DFT results

r²SCAN predicts that LuCuAs2 (P4/nmm) has a unit-cell volume of 143.0 Å³, a number of atoms in the cell of 8 and a volume per atom of 17.88 Å³.
r²SCAN gives VRhPt6 (P4/mmm) a unit cell volume (Z = 1) of 118.6 Å³.
r2SCAN+D3(BJ) gives YSI (R-3m) a unit-cell volume (hexagonal axes, Z = 6) of 562.5 Å³.
r²SCAN gives Cd2SeTe (P3m1) a cell volume of 128.1 Å³, a number of atoms in the cell of 4 and a volume per atom of 32.03 Å³.
r²SCAN predicts that HgZn3Te4 (Pmn21) has a unit cell volume of 482.1 Å³ and a number of atoms in the cell of 16.
PET-OMat-S+D3(BJ) (machine-learned potential) gives cyanogen (Pbca) a unit cell volume of 286.1 Å³, a number of formula units Z of 4 and a volume per atom of 17.88 Å³.
r²SCAN gives Ca2AlVO5 (Ima2) a unit cell volume of 429.1 Å³ and a number of formula units Z of 4.
PET-OMAD-S (machine-learned potential) gives lithium monoboride (P63/mmc) a volume of the conventional unit cell (4 atoms) of 42.58 Å³.
MACE-MPA-0 (machine-learned potential) gives SnZnGe2O6 (C2/c) a unit cell volume (Z = 4) of 617.0 Å³.
r²SCAN gives Sr2FeAuS4 (Pmc21) a volume of the unit cell (16 atoms) of 383.5 Å³.
HSE12s gives NbPd2 (Immm) a conventional cell volume (6 atoms) of 92.29 Å³.
PBEsol gives In3BN2As2 (Cm) a cell volume of 280.6 Å³ and a number of formula units Z of 2.
r2SCAN+U gives Co3O3(PO4) (R3m) a unit cell volume (hexagonal axes) of 367.3 Å³ and a number of atoms in the cell of 33.
r²SCAN predicts that tetragonal YOF (P4/nmm) has a conventional cell volume of 80.11 Å³, a number of atoms in the cell of 6 and a volume per atom of 13.35 Å³.
MACE-MPA-0 (machine-learned potential) gives Mg2SnO4 (Pbam) a unit cell volume of 161.6 Å³, a number of atoms in the cell of 14 and a volume per atom of 11.54 Å³.
r²SCAN gives AgAu2 (Pnma) a volume of the conventional unit cell (Z = 4) of 209.3 Å³ and a volume per atom of 17.44 Å³.